Crystal  Symmetry  Functional  Result
Tl2Mn3O8  C2/m  r2SCAN+U  PDOS(E_F) of thallium 6s orbitals per eV per atom of Tl 0.062; PDOS(E_F) of thallium 6p orbitals per eV per atom of Tl 0.010; PDOS(E_F) of manganese 3d orbitals per eV per atom of Mn 0.18; PDOS(E_F) of oxygen 2p orbitals per eV per atom of O 0.057
La2NiGa12  P4/nbm  r2SCAN  PDOS(E_F) of lanthanum 5d orbitals per eV per atom of La 0.30; PDOS(E_F) of lanthanum 4f orbitals per eV per atom of La 0.12; PDOS(E_F) of nickel 3d orbitals per eV per atom of Ni 0.31; PDOS(E_F) of gallium 4s orbitals per eV per atom of Ga 0.050; PDOS(E_F) of gallium 4p orbitals per eV per atom of Ga 0.15
La₄PtZn₃  P4/mmm, no. 123  r2SCAN  PDOS(E_F) of lanthanum 5d orbitals per eV per atom of La 1.23; PDOS(E_F) of lanthanum 4f orbitals per eV per atom of La 0.12; PDOS(E_F) of platinum 5d orbitals per eV per atom of Pt 0.19; PDOS(E_F) of zinc 3d orbitals per eV per atom of Zn 0.020
V2Ni4Pt3  C2/m  r2SCAN  PDOS(E_F) of vanadium 3d orbitals per eV per atom of V 0.91; PDOS(E_F) of nickel 3d orbitals per eV per atom of Ni 0.74; PDOS(E_F) of platinum 5d orbitals per eV per atom of Pt 0.48
NbMnP  P-62m, no. 189  r2SCAN  PDOS(E_F) of niobium 4d orbitals per eV per atom of Nb 0.64; PDOS(E_F) of manganese 3d orbitals per eV per atom of Mn 0.51; PDOS(E_F) of phosphorus 3p orbitals per eV per atom of P 0.069
Ti₆CrRh₅  Cmmm, no. 65  r2SCAN  PDOS(E_F) of titanium 3d orbitals per eV per atom of Ti 0.94; PDOS(E_F) of chromium 3d orbitals per eV per atom of Cr 0.42; PDOS(E_F) of rhodium 4d orbitals per eV per atom of Rh 0.68
VAl10  Fd-3m  r2SCAN  PDOS(E_F) of vanadium 3d orbitals per eV per atom of V 1.00; PDOS(E_F) of aluminum 3p orbitals per eV per atom of Al 0.23
MnPdAuZn  I-4m2, no. 119  r2SCAN  PDOS(E_F) of manganese 3d orbitals per eV per atom of Mn 0.45; PDOS(E_F) of palladium 4d orbitals per eV per atom of Pd 0.23; PDOS(E_F) of gold 5d orbitals per eV per atom of Au 0.090; PDOS(E_F) of zinc 3d orbitals per eV per atom of Zn 0.007
Sr₃RhCu  P2₁/m, no. 11  r2SCAN  PDOS(E_F) of strontium 4d orbitals per eV per atom of Sr 0.34; PDOS(E_F) of rhodium 4d orbitals per eV per atom of Rh 0.25; PDOS(E_F) of copper 3d orbitals per eV per atom of Cu 0.048
HfNiPd  Amm2, no. 38  r2SCAN  PDOS(E_F) of hafnium 5d orbitals per eV per atom of Hf 0.48; PDOS(E_F) of nickel 3d orbitals per eV per atom of Ni 0.27; PDOS(E_F) of palladium 4d orbitals per eV per atom of Pd 0.099
HfAl2  I41/amd  r2SCAN  PDOS(E_F) of hafnium 5d orbitals per eV per atom of Hf 0.44; PDOS(E_F) of aluminum 3p orbitals per eV per atom of Al 0.10
C14 Laves phase YTc₂  -  r2SCAN  PDOS(E_F) of yttrium 4d orbitals per eV per atom of Y 0.49; PDOS(E_F) of technetium 4d orbitals per eV per atom of Tc 1.31
VPt₁₂Zn₃  P4/mmm, no. 123  r2SCAN  PDOS(E_F) of vanadium 3d orbitals per eV per atom of V 1.44; PDOS(E_F) of platinum 5d orbitals per eV per atom of Pt 0.82; PDOS(E_F) of zinc 3d orbitals per eV per atom of Zn 0.014
Mg2BiSe  R-3m  r2SCAN  PDOS(E_F) of bismuth 6s orbitals per eV per atom of Bi 0.011; PDOS(E_F) of bismuth 6p orbitals per eV per atom of Bi 0.82; PDOS(E_F) of selenium 4p orbitals per eV per atom of Se 0.016
Sc₂Ni₃B₆  Cmmm, no. 65  r2SCAN  PDOS(E_F) of scandium 3d orbitals per eV per atom of Sc 0.57; PDOS(E_F) of nickel 3d orbitals per eV per atom of Ni 0.66; PDOS(E_F) of boron 2p orbitals per eV per atom of B 0.18
HfCrGe  P-62m, no. 189  r2SCAN  PDOS(E_F) of hafnium 5d orbitals per eV per atom of Hf 0.46; PDOS(E_F) of chromium 3d orbitals per eV per atom of Cr 0.70; PDOS(E_F) of germanium 4s orbitals per eV per atom of Ge 0.014; PDOS(E_F) of germanium 4p orbitals per eV per atom of Ge 0.11